Q: What does DFT (r2SCAN) give for Pt2CuAl in P4/mmm, #123?
A: The cell volume (4 atoms) is 55.24 Å³.

Task: estimate the r2SCAN+D3(BJ) result for TiPt2S3Se3 in Cm, #8.
Answer: unit cell volume 369.0 Å³ and number of formula units Z 2

Q: What does DFT (r2SCAN) give for TiNbCuZnGa4 in P4/mmm?
A: The volume of the conventional unit cell is 118.0 Å³, the number of formula units Z is 1 and the volume per atom is 14.75 Å³.

Task: estimate the DFT (r2SCAN) result for TaVGa2 in Pm.
Answer: unit cell volume (Z = 1) 61.28 Å³

Q: What does vdW-DF3-opt1 give for Cs2CaMgAs2 in P-4m2, #115?
A: The unit cell volume is 193.6 Å³ and the number of atoms in the cell is 6.

Q: What does vdW-DF-cx give for K2Sn2S5 in C2/c, #15?
A: The unit cell volume (Z = 4) is 943.9 Å³.

Task: estimate the revPBE result for 1T-nickel ditelluride in P-3m1, #164.
Answer: unit cell volume 72.21 Å³, number of atoms in the cell 3 and volume per atom 24.07 Å³

Q: What does DFT (r2SCAN) give for LiBaP7 in P-1, #2?
A: The volume of the unit cell (18 atoms) is 495.2 Å³.

Task: estimate the DFT (r2SCAN) result for Ba4LaTi5H6O9 in R3m.
Answer: unit-cell volume (hexagonal axes) 991.5 Å³ and number of formula units Z 3

Task: estimate the PET-OMat-S (machine-learned potential) result for InAl2N3 in P3m1, #156.
Answer: unit cell volume 74.09 Å³, number of formula units Z 1 and volume per atom 12.35 Å³

Task: estimate the DFT (PBEsol) result for Mg2SnGeO6 in R3.
Answer: cell volume V (hexagonal axes) 316.1 Å³ and number of atoms in the cell 30

Task: estimate the DFT (r2SCAN) result for Ag2CuSiS4 in I-4, #82.
Answer: volume of the unit cell (16 atoms) 322.4 Å³

Task: estimate the r2SCAN+rVV10 result for half-Heusler lanthanum platinum bismuthide in F-43m, #216.
Answer: conventional cell volume (Z = 4) 328.9 Å³ and volume per atom 27.41 Å³

Task: estimate the DFT (r2SCAN) result for NaLa2Th2B in P-3m1.
Answer: unit cell volume (Z = 1) 190.5 Å³

Task: estimate the vdW-DF2 result for VSb3Te8 in R-3m.
Answer: unit cell volume (hexagonal axes) 1313 Å³ and number of atoms in the cell 36

Q: What does HSE06+D3 give for Na2Ti2As2O in I4/mmm, #139?
A: The unit-cell volume is 235.5 Å³ and the number of formula units Z is 2.

Task: estimate the DFT (PBEsol) result for Ti2AgAl3 in P2/m.
Answer: unit cell volume (6 atoms) 94.73 Å³

Q: What does r2SCAN+rVV10 give for α-NbPd3?
A: The volume of the unit cell is 120.8 Å³ and the number of formula units Z is 2.

Q: What does DFT (PBEsol) give for AgCd5 in I4/mcm?
A: The volume of the unit cell (Z = 4) is 509.7 Å³.

Q: What does r2SCAN+rVV10 give for CsTl2HgCl5 in I4/mcm, #140?
A: The volume of the unit cell (36 atoms) is 1075 Å³ and the volume per atom is 29.87 Å³.

Task: estimate the DFT (r2SCAN) result for BaSnS2 in P2_1/c, #14.
Answer: cell volume 474.6 Å³ and number of atoms in the cell 16

Task: estimate the r2SCAN+U result for NaNd2FeO6 in P21/c.
Answer: cell volume 243.8 Å³ and number of atoms in the cell 20

Q: What does r2SCAN+rVV10 give for Li2MgSiSe4 in I-4, #82?
A: The unit cell volume is 374.9 Å³ and the number of atoms in the cell is 16.

Q: What does DFT (r2SCAN) give for CuInAl3GaO8 in R3m?
A: The unit cell volume (hexagonal axes, Z = 3) is 425.4 Å³.